{"formula": "In2UCl4F2", "sg": "C2/m", "xc": "r²SCAN+rVV10", "effective electron mass at 19° to the a direction [m_e]": 20, "electron effective mass along the b axis [m_e]": 29, "electron effective mass at 19° from the normal to the ab plane [m_e]": 48}
{"formula": "RbNpVCl6", "sg": "P-31c", "xc": "r²SCAN+U+rVV10 shifted to the HSE06 gap", "refractive index in the long-wavelength limit": 1.66, "electronic part of the relative permittivity (εel)": 2.76, "real refractive index (589 nm)": 1.68, "static electronic birefringence": 0.047, "optical birefringence at 589 nm": 0.055, "Abbe value": 40}
{"formula": "Pd2Si(0001) deposited on RbCl(100)", "xc": "r²SCAN+rVV10", "remark": "this method failed a lab check: work of separation", "work of interfacial separation [J/m²]": 0.43}
{"formula": "amorphous La66Al34 oxynitride with 16% N", "xc": "r²SCAN+rVV10", "remark": "a learned potential made the glass", "harmonic specific heat at 100 K [J/(g K)]": 0.179, "harmonic specific heat at 150 K [J/(g K)]": 0.256, "harmonic specific heat at 200 K [J/(g K)]": 0.312, "harmonic specific heat at 250 K [J/(g K)]": 0.352, "harmonic specific heat at 300 K [J/(g K)]": 0.382, "harmonic specific heat at 400 K [J/(g K)]": 0.419}